Computed values

hybrid DFT (HSE06) run on calcium molybdenum oxide (CaMoO₃) in C2/c finished: largest magnitude of the magnetisation integrated over one Mo-centred atomic sphere = 1.48 μ_B
r2SCAN+rVV10 run on strontium silver antimonide (SrAgSb) in P6₃/mmc finished: density of states at the Fermi level with spin-orbit coupling = 0.004 per eV per atom
DFT (r2SCAN) run on Cu₂CdGeTeS₃ in Cm finished: cell volume per atom = 21.8 Å^3/atom
DFT (r2SCAN) run on hafnium niobium titanium carbide (HfNbTi₃C₅) in I4mm, Y substitutional on Hf, 1/5 substitution finished: ΔE_sub = 2.52 eV
DFT (r2SCAN) run on Fe₆IrPt intermetallic in P4/mmm finished: density of states at the Fermi level with spin-orbit coupling = 0.53 per eV per atom, E_coh with spin-orbit coupling = 5.06 eV atom⁻¹
DFT (r2SCAN) run on Y₂Pt₄AuGa₃ intermetallic in P4̄m2 finished: density of states at the Fermi level with spin-orbit coupling = 0.40 per eV per atom
DFT (r2SCAN) run on CeCo₂Ga₈ intermetallic in Pbam finished: enthalpy of formation = -0.36 eV atom⁻¹
DFT (r2SCAN) run on BaTiTeO₆ in P3̄1c finished: electron effective mass m* = 1.20 m0
DFT (r2SCAN) run on VW₂Mo intermetallic in Immm finished: average partial charge on vanadium by Bader partitioning = 0.81 e, average partial charge on tungsten by Bader partitioning = -0.33 e, average partial charge on molybdenum by Bader partitioning = -0.15 e
DFT (r2SCAN) run on Sr₂Cu₂Al₃ intermetallic in C2/m finished: Re εr at 633 nm wavelength = -3.5, imaginary part of the dielectric function at 633 nm = 17
DFT (r2SCAN) run on yttrium molybdenum silicide (Y₂Mo₃Si₄) in P2₁/c, neutral vacant Mo site, in the molybdenum-rich limit, 4e position at fractional coordinates 0.25, 0.66, 0.25 finished: unrelaxed defect formation energy = 2.84 eV, ΔM_net = 0.0 μ_B
DFT (r2SCAN) run on potassium gallium oxide (K₃GaO₃) in C2/m finished: conduction-band Fröhlich electron–phonon coupling constant = 3.00, electron polaron stabilization energy = 129 meV, polaronic electron mass = 0.82 m0, average longitudinal optical (LO) phonon energy = 41 meV